Computed values

[r2SCAN+rVV10] La4PtTe3 (space group Cmmm): average Bader volume of La = 24.0 Å³, average Bader volume of Pt = 37.9 Å³, average Bader volume of Te = 42.2 Å³
[r2SCAN+rVV10] orthorhombic C₅H₇Cl₂N₅O (space group Pnma): average Bader volume of C = 6.4 Å³, average Bader volume of H = 2.9 Å³, average Bader volume of O = 18.2 Å³, average Bader volume of N = 14.5 Å³, average Bader volume of Cl = 33.5 Å³
[r2SCAN] cubic ZrTi₃N₄ (space group Pm-3m): average Bader volume of Zr = 10.1 Å³, average Bader volume of Ti = 8.2 Å³, average Bader volume of N = 11.8 Å³
[r2SCAN+rVV10] C14H10CdN12S2 (space group P21/c): average Bader volume of Cd = 15.7 Å³, average Bader volume of C = 9.6 Å³, average Bader volume of N = 14.6 Å³, average Bader volume of H = 5.7 Å³, average Bader volume of S = 29.1 Å³
[r2SCAN] orthorhombic EuCd₂ (space group Imma): average Bader volume of Eu = 23.4 Å³, average Bader volume of Cd = 29.4 Å³
[r2SCAN+rVV10] WS8Cl6 (space group P-1): average Bader volume of W = 10.8 Å³, average Bader volume of S = 24.3 Å³, average Bader volume of Cl = 28.5 Å³
[r2SCAN] Ni8SiB2 (space group C2/m): average Bader volume of Ni = 10.2 Å³, average Bader volume of Si = 10.9 Å³, average Bader volume of B = 7.1 Å³
[r2SCAN] tetragonal Sc₅Co₂Cu (space group I4/mcm): average Bader volume of Sc = 13.1 Å³, average Bader volume of Co = 25.6 Å³, average Bader volume of Cu = 28.8 Å³